First-principles data

formula & symmetry & system & measured & functional & result \\
\hline
B4CaO7 & Cmcm, No. 63 & - & - & HSE06+BSE & binding energy Eb of the lowest-energy direct exciton 1.078 eV; optical gap (lowest bright exciton) 8.023 eV; refractive index at λ = 589 nm from the Bethe–Salpeter equation 1.777 \\
ordered Zr0.5Ti0.5O2 & C2, No. 5 & (001) in-plane biaxial strain of +1.5% & Zr0.5Ti0.5O2 (Pbcn): refractive index 2.2 (film, at 500 nm) & G0W0+BSE & binding energy Eb of the lowest-energy direct exciton 0.783 eV; optical gap (lowest bright exciton) 4.121 eV; refractive index at λ = 589 nm from the Bethe–Salpeter equation 2.268 \\
ScCsTe2O8 & P-3m1 & - & - & HSE06+BSE & binding energy Eb of the lowest-energy direct exciton 2.162 eV; optical gap (lowest bright exciton) 2.641 eV; refractive index at λ = 589 nm from the Bethe–Salpeter equation 1.815 \\
BBe2F2FrO3 & R32, No. 155 & - & - & HSE06+BSE & binding energy Eb of the lowest-energy direct exciton 0.926 eV; refractive index at λ = 589 nm from the Bethe–Salpeter equation 1.592 \\
Y2O2Te & I4/mmm & - & - & HSE06+BSE & binding energy Eb of the lowest-energy direct exciton 0.378 eV; optical gap (lowest bright exciton) 2.665 eV; refractive index at λ = 589 nm from the Bethe–Salpeter equation 2.957 \\
Ba3O7Ti2 & Fmm2, No. 42 & - & - & HSE06+BSE & binding energy Eb of the lowest-energy direct exciton 0.485 eV; refractive index at λ = 589 nm from the Bethe–Salpeter equation 2.307 \\
O6SrTe2 & R3, No. 146 & - & - & HSE06+BSE & binding energy Eb of the lowest-energy direct exciton 1.202 eV; optical gap (lowest bright exciton) 3.795 eV; refractive index at λ = 589 nm from the Bethe–Salpeter equation 2.118 \\
O2Si & P2_12_12_1, No. 19 & (010) in-plane biaxial strain of +2% & unstrained O2Si (α-quartz, P3121): exciton binding energy 0.6 eV (single crystal, approximate, absorption edge minus first exciton peak), refractive index 1.5442 (at 589.2 nm) & HSE06+BSE & binding energy Eb of the lowest-energy direct exciton 1.312 eV; refractive index at λ = 589 nm from the Bethe–Salpeter equation 1.541 \\